compound & space group & theory & computed E_gap [eV] \\
\hline
LiHgCdF6 & P312 & DFT-HSE06 & 0.56 \\